First-principles data

Sr10MnRu4O20 (I4/m, No. 87) by r2SCAN (remark: the magnetic order is undecided) → net moment per formula unit 13.00 μB
Ba3Pb4Ge2 (P-3m1, No. 164) by r2SCAN → total magnetic moment per formula unit 0.00 μB
Ni4Ta2O9 (P-3c1, No. 165) by r2SCAN → magnetic moment 0.00 μB per formula unit
RbBa2USe5 (Immm, No. 71) by r2SCAN+rVV10 → net magnetic moment 0.00 μB/formula unit
Heusler Mn2VAl by revPBE+D3 → magnetic moment 1.99 μB per formula unit
Mn3Co3Si2 (R3m) by PBEsol (remark: doubtful: the cells may be in different spin or electronic states, so their differences needn't come from the stated change) → magnetic moment per formula unit 8.0 μB
titanium dioxide(B) by HSE06 → magnetic moment 0.00 μB/formula unit
PbBi (P4/nmm) by optB86b-vdW → total magnetic moment per formula unit 0.00 μB